formula; symmetry; functional; result
Cu₆Ca₂P₅; I4/mmm, tetragonal; r2SCAN meta-GGA; "unit-cell volume 389.5 Å³; number of formula units Z 2"
BaGe3O4; P-62c; DFT (PBEsol); volume of the unit cell (Z = 2) 263.4 Å³
LiInS2; P-3m1; DFT (PBEsol); unit cell volume (Z = 1) 73.77 Å³
Zr₂HfGeO₈; I4̄2m, tetragonal; PET-OMAD-S (machine-learned potential); "unit cell volume (Z = 2) 258.4 Å³; volume per atom 10.77 Å³"
VBaKS₄; P2₁/m, monoclinic; r2SCAN+rVV10; volume of the unit cell (14 atoms) 381.9 Å³
Zn₃CdS₂Te₂; P3m1, trigonal; PET-MAD-S 1.6 (machine-learned potential); "unit-cell volume 203.4 Å³; number of formula units Z 1"
Al₂RuCo; P4/mmm, tetragonal; r2SCAN meta-GGA; "unit-cell volume (Z = 1) 49.38 Å³; volume per atom 12.34 Å³"
Al₃GaZn₂Ta₆; C2, monoclinic; HISS; "unit cell volume 387.9 Å³; number of formula units Z 2"
SnPtDy; P6̄2m, hexagonal; r2SCAN meta-GGA; "conventional cell volume 193.7 Å³; number of formula units Z 3"
SrSbF₅; Pbcm, orthorhombic; r2SCAN meta-GGA; cell volume V (28 atoms) 433.4 Å³
Cu₃Pt₂Co₂; C2/m, monoclinic; DFT (PBEsol); "cell volume V (Z = 2) 173.1 Å³; volume per atom 12.37 Å³"
rock-salt SrO; Fm3̄m, cubic; optB88-vdW; "unit cell volume (Z = 4) 138.7 Å³; volume per atom 17.34 Å³"